Calculated properties

formula; symmetry; functional; remark; result
triclinic Cs₂Bi₂O₅; P1, No. 1; MACE-MPA-0 (machine-learned potential); doubtful: it relaxed to a cell whose proportions differ from the given one's by over 8%; "cell volume 219.0 Å³; number of formula units Z 1"
monoclinic Si₃GeO₈; C2/m, No. 12; PBE+rVV10L; -; unit cell volume (24 atoms) 201.2 Å³
hexagonal LuAuGe; P6₃mc, No. 186; PW91; -; "unit-cell volume (6 atoms) 123.2 Å³; volume per atom 20.53 Å³"
hexagonal Zr₂NbB₆; P6/mmm, No. 191; r2SCAN; -; cell volume (Z = 1) 89.19 Å³
trigonal CsSnSb; P3m1, No. 156; r2SCAN; -; "unit-cell volume (3 atoms) 125.4 Å³; volume per atom 41.81 Å³"
tetragonal LaAgSb₂; P4/nmm, No. 129; r2SCAN+rVV10; -; unit cell volume (8 atoms) 211.4 Å³
monoclinic CsRbGd₂Se₄; P2/m, No. 10; HISS; -; unit-cell volume (8 atoms) 258.4 Å³
monoclinic Cs₂H₄AsPO₈; C2, No. 5; MACE-MPA-0 (machine-learned potential); -; "unit cell volume 524.2 Å³; number of atoms in the cell 32; volume per atom 16.38 Å³"
Ca3Sm2Tc3O12; P-1; HSE06; -; "cell volume 247.2 Å³; number of formula units Z 1; volume per atom 12.36 Å³"
orthorhombic Ca₆Ni₂PdIn₃; Cmmm, No. 65; PBEsol; -; "volume of the unit cell 560.8 Å³; number of formula units Z 2; volume per atom 23.37 Å³"
orthorhombic Hf₃Fe₄Ge₄; Immm, No. 71; LDA; -; "unit cell volume 308.4 Å³; number of formula units Z 2"
cubic V₃W₅; Im3̄m, No. 229; r2SCAN+rVV10; -; volume of the unit cell (Z = 2) 235.5 Å³
orthorhombic MgAl₂S₄; Pnma, No. 62; r2SCAN+rVV10; -; "unit cell volume (28 atoms) 532.8 Å³; volume per atom 19.03 Å³"
triclinic Ag₂₄TcSb₇O₃₁F; P1, No. 1; r2SCAN; -; "unit cell volume (Z = 1) 891.5 Å³; volume per atom 13.93 Å³"
beta-Si₃N₄; -; WC; -; volume of the conventional unit cell (Z = 2) 148.1 Å³
alpha-SrSiO₃; -; PBEsol; -; "volume of the unit cell 889.5 Å³; number of atoms in the cell 60"